First-principles data

InTe(111) on GaP(110)
functional: r2SCAN+rVV10 with HSE06 band edges
remark: this method failed a lab check: a barrier's change between two metals on one substrate
n-type barrier height: 1.12 eV
p-type barrier height: 1.09 eV

K(110)/PbWO4(101) (scheelite type)
functional: r2SCAN+rVV10 with HSE06 band edges
n-type barrier height: 0.80 eV

WC(10-11) on MgO2H2(0001)
functional: r2SCAN+rVV10 with HSE06 band edges
remark: this method failed a lab check: a barrier's change between two metals on one substrate
n-type barrier height: 1.83 eV
p-type barrier height: 4.72 eV

NbIr3(110) on NdPdBi(110)
functional: r2SCAN+rVV10 with HSE06 band edges
remark: this method failed a lab check: a barrier's change between two metals on one substrate; 4f levels left out
n-type barrier height: 0.29 eV
p-type barrier height: -0.08 eV

Rh on BeTe(110)
functional: r2SCAN with HSE06 band edges
remark: this method failed a lab check: a barrier's change between two contacts on one III–V crystal; this method failed a lab check: a barrier's change between two nitrides or other such compounds on Si or Ge
n-type barrier height: 1.99 eV
p-type barrier height: 0.417 eV

I4/mmm MoSi2(101) on I-4 BPO4(100)
functional: r2SCAN+rVV10 with HSE06 band edges
remark: this method failed a lab check: a barrier's change between two metals on one substrate
n-type barrier height: 2.70 eV
p-type barrier height: 6.94 eV

HfSi/BP(001) interface
functional: r2SCAN with HSE06 band edges
remark: this method failed a lab check: a barrier's change between two contacts on one III–V crystal; this method failed a lab check: a barrier's change between two nitrides or other such compounds on Si or Ge
n-type barrier height: 0.96 eV
p-type barrier height: 0.99 eV

SrNb4O6(001) on As2Se3(010)
functional: r2SCAN+rVV10 with HSE06 band edges
remark: this method failed a lab check: a barrier's change between two metals on one substrate
n-type barrier height: 0.833 eV
p-type barrier height: 1.13 eV

NiAs on 6H-SiC(000-1)
functional: r2SCAN with HSE06 band edges
remark: this method failed its lab check
n-type barrier height: 1.14 eV
p-type barrier height: 1.77 eV

Cu as an interstitial at the interface of CoSi2(001) on Si(001), sevenfold, 1.69×10¹⁴ per cm²
functional: HSE06 hybrid DFT
remark: another sort of site lies lower; a lone dopant may differ; an idealized interface; the same calculation in r2SCAN failed its lab check
ΦBn: 0.67 eV
SBH for holes: 0.48 eV

hydrogen interstitial at the TiN(111)/GaN(10-10) interface, 3.03×10¹⁴/cm²
functional: r2SCAN meta-GGA
remark: a lone dopant may differ; an idealized interface; this method failed its lab check on Si and Ge
ΦBn: 0.56 eV
SBH for holes: 1.79 eV

V5Si3(101) on 4H SiC(10-10)
functional: r2SCAN+rVV10 with HSE06 band edges
remark: this method failed a lab check: a barrier's change between two metals on one substrate
n-type barrier height: 1.56 eV
p-type barrier height: 1.58 eV

Pt2Te3(0001) on BaGeO3(001)
functional: r2SCAN+rVV10 with HSE06 band edges
remark: this method failed a lab check: a barrier's change between two metals on one substrate
n-type barrier height: 2.92 eV
p-type barrier height: 2.58 eV

W5Si3/GaAs(110) interface
functional: r2SCAN with HSE06 band edges
remark: this method failed its lab check
n-type barrier height: 0.72 eV
p-type barrier height: 0.51 eV
expt.: WSi0.6 on GaAs: Schottky barrier for electrons = 0.7 eV (n-type, polycrystalline silicide contact)

P63/mmc Zr(0001) on P-3m1 Tm2O2S(0001)
functional: r2SCAN+rVV10 with HSE06 band edges
remark: this method failed a lab check: a barrier's change between two metals on one substrate; 4f levels left out
n-type barrier height: 0.763 eV
p-type barrier height: 3.37 eV

HfMo2/Ge(001) interface
functional: r2SCAN with HSE06 band edges
remark: this method failed its lab check
n-type barrier height: 0.40 eV
p-type barrier height: 0.25 eV

V3B4(001) on YCuS2(100)
functional: r2SCAN+rVV10 with HSE06 band edges
remark: this method failed a lab check: a barrier's change between two metals on one substrate
n-type barrier height: 0.891 eV
p-type barrier height: 1.76 eV

Ti5Si3/InGaAs2(110) interface
functional: r2SCAN with HSE06 band edges
remark: this method failed a lab check: a barrier's change between two contacts on one III–V crystal; this method failed a lab check: a barrier's change between two nitrides or other such compounds on Si or Ge
n-type barrier height: -0.375 eV
p-type barrier height: 0.894 eV

Al(100) on MgSe2(100)
functional: r2SCAN+rVV10 with HSE06 band edges
remark: this method failed a lab check: a barrier's change between two metals on one substrate
n-type barrier height: 2.11 eV
p-type barrier height: 0.55 eV

P63/mcm Zr5Al3C(0001) on Fm-3m Li2O(111)
functional: r2SCAN+rVV10 with HSE06 band edges
remark: this method failed a lab check: a barrier's change between two metals on one substrate
n-type barrier height: 2.90 eV
p-type barrier height: 3.76 eV

NiSi(001) on Y3Al5O12(110)
functional: r2SCAN+rVV10 with HSE06 band edges
remark: this method failed a lab check: a barrier's change between two metals on one substrate
n-type barrier height: 1.99 eV
p-type barrier height: 4.26 eV